DFT results

| Compound | Space group | Case | Functional | E_surf [J/m2] |
|---|---|---|---|---|
| cubic Y4Rh3 | I-43d | (111)-oriented surface | r2SCAN | 1.26 |
| tetragonal WTc | P42/mmc | (110)-oriented surface | r2SCAN | 3.22 |
| L12 Ni3Al | - | (110)-oriented surface | r2SCAN | 2.46 |
| tetragonal Sc5Zn4Al | P4/mmm | (110)-oriented surface, thickness t = 9.3 Å | r2SCAN | 1.47 |
| monoclinic Mn3As2 | C2/m | (20-1)-oriented surface, terminated by half a layer of Mn over MnAs | r2SCAN | 0.79 |
| Mn3SbTe3 | P63/m | (0001) surface, ending in Mn3SbTe3 over Mn3SbTe3 | r2SCAN+rVV10 | 0.47 |
| tetragonal CaCu2O4 | I41/a | (211)-oriented surface | r2SCAN | 1.39 |
| monoclinic ScNiAl4 | P21/m | (110)-oriented surface, thickness t = 7.6 Å | PBEsol | 1.77 |